Calculated properties

1. La2MnVO6 [P21/c], (10-1) surface, ending in O over O and O: r²SCAN+U magnetization integrated within the sphere around each topmost Mn atom 4.03 μB, magnetization integrated within the sphere around each topmost V atom 0.81 μB
2. tetragonal AlInZnSe$_4$ [I$\bar{4}$]: r²SCAN+rVV10 and r²SCAN (remark: signs depend on the cell's orientation) e$_{14}$ 0.19 C m⁻², e$_{15}$ 0.04 C m⁻², e$_{31}$ 0.02 C m⁻², e$_{36}$ 0.19 C m⁻²
3. tetragonal Al$_2$CS [I$\bar{4}$2d]: strained cells' levels (r²SCAN, without spin-orbit coupling) deformation potential constant for holes 2.4 eV
4. MnVSe3 [P21/m]: DFT (r2SCAN) (remark: doubtful: the gap is so narrow that the bands may be crossed or inverted) calculated direct band gap 0.097 eV
5. tetragonal NiTi$_4$Si [P4/mcc]: DFT (r2SCAN) shear modulus G 53 GPa
6. rhombohedral Zr$_6$CI$_{12}$ [R$\bar{3}$]: r²SCAN+rVV10 electron band mass 1.80 mₑ
7. face-centered cubic Ar, -0.8% biaxial strain in the (111) plane: rVV10 (remark: doubtful) hole effective mass (harmonic mean over directions) 2.247 mₑ
8. tetragonal Sn$_3$ZnBa [I4mm]: DFT (r2SCAN) density ρ 6.47 g cm⁻³, E$_{hull}$ (compound itself excluded from the hull) 43 meV atom⁻¹, E$_{coh}$ per atom 3.06 eV/atom, electronic DOS g(E$_F$) 0.35 per eV per atom
9. cubic SrN$_2$O$_6$ [Pa$\bar{3}$], La substituting for Sr (La$_\text{Sr}$), in equilibrium with the phases into which the crystal would decompose: r²SCAN with HSE06 band edges (remark: further charges may be stable) defect formation enthalpy with the Fermi energy at midgap 1.46 eV
10. hexagonal GaInFe$_6$B [P$\bar{6}$]: DFT (PBEsol) E$_{form}$ -0.06 eV/atom
11. tetragonal WHf$_4$N$_4$ [I4/m]: TPSS average DOS within approximately ±0.2 eV of the Fermi level 0.176 states/eV per atom
12. orthorhombic CrBeRbS$_3$ [Cmcm]: DFT (r2SCAN) average Bader charge of Rb 0.83 e, average Bader charge of Be 1.68 e, average Bader charge of Cr 1.43 e, average Bader charge of S -1.31 e
13. cubic Na$_2$CsAs [Fm$\bar{3}$m]: SCAN+rVV10 hole effective mass (harmonic mean over directions) 0.299 mₑ
14. trigonal SrNa$_2$S$_2$ [P$\bar{3}$m1]: hybrid DFT (HSE06) E$_{form}$ -1.60 eV/atom
15. HoMn2Ge2 [I4/mmm]: DFT (r2SCAN) number of electrons in occupied 5d states per Ho atom 2.2, occupied Ho 5d band center relative to the Fermi level -2.89 eV, number of electrons in occupied 3d states per Mn atom 5.6, occupied Mn 3d band center relative to the Fermi level -3.10 eV, number of electrons in occupied 4s states per Ge atom 1.4, occupied Ge 4s band center relative to the Fermi level -9.44 eV
16. KCu(HSeO3)2Cl [P2/c]: DFT (r2SCAN) effective mass of electrons at an angle of 15° to the crystallographic a axis 12 mₑ, electron effective mass at 15° from the normal to the ab plane 18 mₑ
17. tetragonal ZnPd$_2$ [I4/mmm]: DFT (r2SCAN) magnetization M 0.00 μB per atom
18. hexagonal Mo$_3$Te$_2$Se$_4$ [P$\bar{6}$m2]: r²SCAN and r²SCAN+rVV10 ε$_s$ 14.1
19. hexagonal Co$_6$MnP$_4$ [P$\bar{6}$m2]: WC (remark: doubtful: it includes the strain energy of another functional's geometry) E$_{form}$ -0.62 eV/atom
20. monoclinic Ta$_2$CrO$_6$ [C2/m]: hybrid DFT (HSE06) maximum absolute local magnetic moment on Cr (atomic-sphere integration) 3.15 μB
21. cubic MgTi$_3$ [Pm$\bar{3}$m]: DFT (r2SCAN) E$_{form}$ 0.17 eV/atom
22. SrCoGa5 [P4/mmm]: DFT (r2SCAN) DOS at E$_F$ 0.33 per eV per atom
23. SrBaTi6O13 [C2/m], random alloy: r²SCAN+U E$_{form}$ -3.34 eV/atom
24. monoclinic Al$_2$BaO$_4$ [C2], -1.2% uniaxial strain along [001]: DFT (r2SCAN) (remark: doubtful; without LO-TO splitting) top zone-centre optical mode 999 cm^-1